Computed values

At the PBEsol level, MnTe (space group P63/mmc) (remark: not the ground state) shows a cell volume (4 atoms) of 82.93 Å³. According to r²SCAN, ScAgW2O8 (space group #119) has a cell volume of 332.7 Å³ and a number of formula units Z of 2. According to r2SCAN+U, chromium(III) arsenite (space group #62) has a cell volume of 211.2 Å³ and a number of formula units Z of 4. According to r²SCAN, HfS (space group P63/mmc) has a cell volume of 67.82 Å³ and a number of atoms in the cell of 4. At the r²SCAN level, Ge2NbN4 (space group #194) shows a cell volume of 165.3 Å³ and a number of atoms in the cell of 14. According to HSE06, SrGa3Al4 (space group #123) has a cell volume (Z = 1) of 163.7 Å³. According to r2SCAN+rVV10, Sr2AgAuBi2 (space group #187) has a cell volume of 176.5 Å³ and a number of formula units Z of 1. At the HSE06+D3 level, gamma-selenium dioxide shows a cell volume of 336.5 Å³, a number of formula units Z of 8 and a volume per atom of 14.02 Å³. According to PBE, HfSnSe4 (space group R-3m) has a cell volume (hexagonal axes) of 456.3 Å³ and a number of formula units Z of 3. At the r²SCAN level, CsMgNbO4 (space group F-43m) shows a cell volume of 655.2 Å³ and a number of atoms in the cell of 28. According to r²SCAN, Ba4Sn2As5 (space group #10) has a cell volume (11 atoms) of 350.7 Å³. According to HSE06+D3, TmGaS3 (space group #11) has a cell volume (10 atoms) of 233.9 Å³.